DFT (LDA) predicts that Pd2CuAgBr12 [C2/m] has a unit cell volume (32 atoms) of 788.6 Å³ and a volume per atom of 24.64 Å³. DFT-HSE06 gives NaBeP [#129] a unit-cell volume (Z = 2) of 93.99 Å³. r²SCAN+rVV10 gives 1T-ZrS2 [P-3m1] a conventional cell volume of 68.52 Å³ and a number of atoms in the cell of 3. DFT (LDA) predicts that AlBN$_2$ [#156] has a unit cell volume (4 atoms) of 32.10 Å³. revPBE predicts that monoclinic ZnAs$_2$ has a cell volume (Z = 8) of 595.7 Å³ and a volume per atom of 24.82 Å³. DFT-r2SCAN predicts that Y$_2$Si$_5$ [#123] has a volume of the conventional unit cell of 139.7 Å³ and a number of formula units Z of 1. EAM (force field) gives Pb [Fm-3m] a cell volume V of 118.4 Å³ and a number of atoms in the cell of 4. LAK gives CrCl$_3$ [#221] (remark: not the ground state) a unit-cell volume (Z = 1) of 106.4 Å³. CHGNet 0.3.0 (machine-learned potential) gives half-Heusler ScPtSb [F-43m] a unit-cell volume of 263.5 Å³, a number of atoms in the cell of 12 and a volume per atom of 21.96 Å³. DFT-r2SCAN predicts that ScSi [#189] has a volume of the conventional unit cell (12 atoms) of 243.7 Å³. DFT-PBEsol gives Ba$_2$CaTi$_3$O$_9$ [#65] a cell volume (30 atoms) of 363.6 Å³ and a volume per atom of 12.12 Å³. PET-OMAD-S (machine-learned potential) gives CaCu$_2$O$_2$ [#141] a unit cell volume (Z = 4) of 255.6 Å³ and a volume per atom of 12.78 Å³. DFT-r2SCAN predicts that Hg4TeSe2S [I-42m] has a volume of the unit cell of 482.9 Å³ and a number of formula units Z of 2. r²SCAN+SOC gives In$_6$Sb$_3$Te$_2$Se [#12] a unit cell volume of 676.9 Å³, a number of formula units Z of 2 and a volume per atom of 28.20 Å³. DFT-PBEsol gives SrPAs [#63] a unit cell volume of 277.9 Å³ and a number of atoms in the cell of 12. DFT-r2SCAN predicts that BaTi$_2$Al$_{20}$ [#227] has a unit-cell volume (184 atoms) of 3209 Å³ and a volume per atom of 17.44 Å³.